{"compound": "Li2Pb2NpO6", "space_group": "P-3, trigonal", "method": "r2SCAN+rVV10", "conduction-band density-of-states effective mass [m0]": 1.7, "effective density of states in the conduction band at 300 K [cm⁻³]": 5.4e+19, "energy separation to the next conduction band of the same spin [eV]": 0.14, "energy of the opposite-spin conduction band minimum above the CBM [eV]": 0.17, "valence band DOS mass [m0]": 31, "valence band effective density of states Nv at 300 K [cm⁻³]": 4.4e+21}
{"compound": "Cs4MgAsP", "space_group": "R3m, rhombohedral", "method": "HSE06", "Debye temperature from elastic wave velocities [K]": 114.2}
{"compound": "Fr2SnPoS2", "space_group": "C2/m, monoclinic", "method": "r2SCAN+rVV10", "number of electrons in occupied 5s states per Sn atom": 1.3, "normalized first moment of the occupied Sn 5s projected density of states about the VBM [eV]": -7.96, "number of electrons in occupied 5p states per Sn atom": 2.1, "number of electrons in occupied 6p states per Po atom": 4.7, "normalized first moment of the occupied Po 6p projected density of states about the VBM [eV]": -0.99, "number of electrons in occupied 3p states per S atom": 4.9}
{"compound": "Mn2Co2Pd2GaAl", "space_group": "P-4m2", "method": "r2SCAN", "real permittivity ε′ at 633 nm": 7.4, "imaginary part of the dielectric function at 633 nm": 22}
{"compound": "interfacial In occupying the Si site in the C54-TiSi2(010)/Si(001) contact", "system": "1.35×10¹⁴ cm⁻²", "method": "HSE06", "remark": "an idealized interface; the same calculation in r2SCAN failed its lab check", "electron Schottky barrier height [eV]": 0.41, "p-type Schottky barrier height [eV]": 0.74}
{"compound": "BaMo2O2(P2O7)2", "space_group": "P2_1/c, monoclinic", "method": "r2SCAN+U", "conduction-band density-of-states effective mass [m0]": 23, "effective density of states in the conduction band at 300 K [cm⁻³]": 2.7e+21, "energy separation to the next conduction band of the same spin [eV]": 0.00, "hole effective mass mh* [m0]": 44, "valence band DOS mass [m0]": 18, "valence band effective density of states Nv at 300 K [cm⁻³]": 1.9e+21}
{"compound": "YCoAl5", "space_group": "P4/mmm, tetragonal", "method": "r2SCAN", "Y 4d projected DOS at the Fermi level (states/eV per Y atom)": 0.38, "Co 3d projected DOS at the Fermi level (states/eV per Co atom)": 0.47, "Al 3p projected DOS at the Fermi level (states/eV per Al atom)": 0.16}
{"compound": "SrMg2WN4", "space_group": "Pmn2_1, orthorhombic", "method": "r2SCAN", "number of electrons in occupied 5d states per W atom": 3.5, "normalized first moment of the occupied W 5d projected density of states about the VBM [eV]": -3.30, "number of electrons in occupied 2p states per N atom": 4.5, "normalized first moment of the occupied N 2p projected density of states about the VBM [eV]": -1.89}
{"compound": "Sc2Ti2CBi2", "space_group": "I4/mmm, tetragonal", "method": "r2SCAN", "average Bader charge of Sc [e]": 1.49, "average Bader charge of Ti [e]": 1.26, "average Bader charge of C [e]": -2.26, "average Bader charge of Bi [e]": -1.62}
{"compound": "Mg2CdZnO4", "space_group": "I-42m, tetragonal", "method": "r2SCAN", "largest component of the Pockels tensor [pm/V]": 2.61, "(n³r)_max [pm/V]": 18.4, "maximum n³r/ε with ε along the applied field [pm/V]": 2.50}
{"compound": "Mg3SeS2", "space_group": "P-3m1", "method": "a calculation of effective masses (r2SCAN on HSE06's structure, without spin-orbit coupling)", "conduction-band density of states effective mass [m0]": 0.73, "DOS effective mass md* for holes [m0]": 2.84, "mean hole effective mass mh* [m0]": 1.09, "minimum energy separation to the next conduction band for states near the CBM [eV]": 1.52, "minimum directional electron effective mass [m0]": 0.34, "effective electron mass mn* in the direction of largest mass [m0]": 0.35}
{"compound": "AuGe3Te4", "space_group": "Amm2, orthorhombic", "method": "r2SCAN+rVV10", "average Bader charge of Au [e]": -0.20, "average Bader charge of Ge [e]": 0.37, "average Bader charge of Te [e]": -0.23}